DFT results

At the HSE06 level, TcAlSi in I4mm shows a calculated Eg of 1.19 eV.
According to r²SCAN with HSE06 band edges, Mg replacing Ga in Y3GaS6 in Cmc21 (under the most favorable growth conditions for the defect) has a formation energy with the Fermi level at midgap of 0.32 eV.
At the r2SCAN level, LiGaAs2O7 in C2 shows a ferroelectric switching barrier (upper bound) of 719 meV per atom, an intrinsic coercive field Ec (upper bound) of 407 MV/cm and an energy difference ΔE (non-polar reference minus polar structure) of 498 meV per atom.
At the DD-RSH-CAM level, Al4CO4 (aluminum tetraoxycarbide) in Cmc21 (uniaxial ε_[001] = +2.25%, ε⊥ = 0) shows a calculated Eg of 6.50 eV.
At the HSEsol level, SiS2-type beryllium chloride shows a calculated direct band gap of 7.90 eV.
At the r²SCAN+U+rVV10 level, RbAg2MnCl8 in P-1 shows a magnetization M of 0.00 μB/atom.
According to r²SCAN+U, ZnWF6 in R-3 has a W atomic magnetic moment μ(W) of 0.96 μ_B.
At the r²SCAN + spin-orbit coupling level, MgMn2Pt9 in P4/mmm shows a magnetic anisotropy energy density of -1.90 MJ/m³.
According to HSE06, Tb2RuOsP2O2 in P-4m2 (remark: 4f levels left out) has a calculated Eg of 0.00 eV.
According to HSE06 + spin-orbit coupling, electrons in Ge4TeSe3 in Pmn21 has a Seebeck coefficient S at T = 900 K and doping concentration 1e+18 cm⁻³ of -209 uV/K, a Seebeck coefficient S at T = 900 K and doping concentration 1e+19 cm⁻³ of -440 uV/K, a Seebeck coefficient S at T = 900 K and doping concentration 1e+20 cm⁻³ of -265 uV/K and a Seebeck coefficient S at T = 900 K and doping concentration 1e+21 cm⁻³ of -128 uV/K.
At the r²SCAN+U level, Rb3VOF5 in I4mm shows an avg. spin mag. moment per V (own + induced) of 1 μ_B.
According to r²SCAN+U, Cs3CrF7 in Pbam has an energy above the hull (EAH) of 0.0 meV per atom and a crystallographic density Dx of 4.44 g/cm^3.
According to r²SCAN+rVV10, Rb2CaHgBr6 in P21/c has an energy above the hull (EAH) of 31 meV per atom, a cohesive energy of 3.01 eV/atom, a crystallographic density Dx of 4.46 g/cm^3 and a heat of formation with spin-orbit effects included of -1.651 eV/atom.
At the r2SCAN level, a (100)-oriented surface of Y3ScO6 in Cmc21 (outermost layer Y, subsurface 2 O) shows an E_surf of 1.53 J/m^2.
According to r2SCAN, NH4Y(SO4)2·H2O in P21/c has an elastic constant C11 of 86.5 GPa, an elastic constant C12 of 31.4 GPa, an elastic constant C13 of 40.5 GPa, an elastic constant C22 of 43.6 GPa, an elastic constant C23 of 29.8 GPa and an elastic constant C33 of 86.9 GPa.
According to G0W0@r²SCAN, YPt2Sn in P63/mmc has a hot-electron lifetime at 2 eV (G0W0) of 9.4 fs, a G0W0 electron inelastic scattering length at 2 eV of 5.6 nm, a G0W0 electron inelastic scattering length at 5 eV of 1.1 nm, a quasihole lifetime at 2 eV from one-shot GW of 8.7 fs and a hot-hole inelastic mean free path λh at 2 eV from one-shot GW of 2.2 nm.
At the r²SCAN+U+rVV10 level, RbCoCl3 (rubidium cobalt trichloride) in P63/mmc (calculated at 300 K) shows a phonon frequency at 50% of cumulative κ_lat (grain size 100 nm) of 73 cm^-1 and a phonon frequency at 90% of cumulative κ_lat (grain size 100 nm) of 200 cm^-1.
According to r2SCAN, YIn2Sn in I-4m2 has an Y 4d electron count per atom (filled states) of 2.4, a DOS-weighted average of E − EF over occupied Y 4d states of -2.04 eV, an In 5s electron count per atom (filled states) of 1.2, a DOS-weighted average of E − EF over occupied In 5s states of -5.18 eV, an In 5p electron count per atom (filled states) of 1.9 and a DOS-weighted average of E − EF over occupied In 5p states of -3.14 eV.
According to r²SCAN+rVV10 shifted to the HSE06 gap, AcI2Br in Cmcm has a photon energy at which the direct absorption coefficient reaches 1 μm⁻¹ of 4.21 eV, a calculated E_onset − Eg of 0.53 eV, a photon energy at which the direct absorption coefficient reaches 10 μm⁻¹ of 4.71 eV, a direct absorption coefficient at 589 nm of 0.00 per μm and a η_max of an ideal 0.5 μm thick solar cell (direct transitions only) of 0.0 %.
At the r2SCAN level, the (100) surface of RbCdAuS2 in Pcca shows an E_surf of 0.27 J/m^2.
At the r2SCAN level, rhombohedral alite (tricalcium silicate) shows a NLO coefficient d_powder of 0.29 pm/V, a max. d_SHG (all polarizations parallel) of 0.39 pm/V and a Miller's ratio of 0.032 pm/V.
According to DD-RSH-CAM, a H interstitial in sillimanite (Al2SiO5) has a (+/-) level relative to the valence band maximum of 6.42 eV and a (+/-) level's depth below the conduction band minimum of 3.13 eV.
According to r2SCAN, a (100)-oriented surface of Ba6Fe8S15 in I4/m (outermost layer half a plane of Ba, subsurface 2 S) has an on-site magnetic moment μ of the outermost Fe atoms of 3.10 μ_B.
At the r2SCAN level, Hg3Se2Te in P3m1 (on the lattice of Cd3Se2Te) shows an average nearest-neighbor distance of 2.688 Å and a ⟨d⟩ from the Hg site to its 4 NNs of 2.720 Å.
According to HSE12s, Si3C in P-3m1 (+2% uniaxial strain along [11-20]) has a D(E) averaged from about 0.2 eV below to about 0.2 eV above EF of 0.113 states/eV per atom, a strain-induced change in total energy of 3.065 meV per atom and a uniaxial tensile stress (negative in compression) of 3.553 GPa.
At the r²SCAN+rVV10 and r²SCAN level, NH4BAsO4F in Cc (remark: signs depend on the cell's orientation) shows a piezoelectric stress constant (e11) of -0.03 C/m², a piezoelectric stress constant (e12) of -0.07 C/m², a piezoelectric stress constant (e13) of -0.05 C/m², a piezoelectric stress constant (e15) of 0.01 C/m², a piezoelectric stress constant (e24) of -0.01 C/m² and a piezoelectric stress constant (e26) of -0.15 C/m².
At the rev-vdW-DF2 level, LaTaO4 (lanthanum tantalate) in Cmc21 shows a calculated minimum vertical band gap of 3.338 eV.
According to PBEsol, Ti3ZrC3 in Cmcm has a formation enthalpy of -0.82 eV/atom.
At the r2SCAN level, CuAlOSe in P4/nmm (remark: has imaginary modes; without LO-TO splitting) shows a highest Γ-point phonon frequency of 664 cm^-1.
According to r2SCAN, Ni4AlGe in Pmc21 has a maximum ρλ over the transport axes of 31.8 ×10⁻¹⁶ Ω m².
At the r2SCAN level, the (110) surface of Ti3WO in Pm-3m shows an E_surf of 2.07 J/m^2.
According to PBEsol, PtAl4Si in P4/mmm has a D(E) averaged from about 0.4 eV below to about 0.4 eV above EF of 0.301 states/eV per atom.